First-principles data

When Bi3AsSe3 [P21/m] is calculated with HSE06 + SOC, the Seebeck coefficient along the most conductive principal axis at 300 K without doping is 7 μV K⁻¹, the Seebeck coefficient along the most conductive principal axis at 600 K without doping is -3 μV K⁻¹, the Seebeck coefficient along the most conductive principal axis at 900 K without doping is -37 μV K⁻¹, the thermoelectric power of the undoped crystal along its second-best conducting axis at 300 K is -108 μV K⁻¹, the thermoelectric power of the undoped crystal along its second-best conducting axis at 600 K is -143 μV K⁻¹ and the thermoelectric power of the undoped crystal along its second-best conducting axis at 900 K is -149 μV K⁻¹.
We ran HSE06 on tetragonal MgCu2SnTe4 [P-42m] (remark: doubtful: it includes the strain energy of another functional's geometry) and found that its ΔHf is -0.44 eV per atom.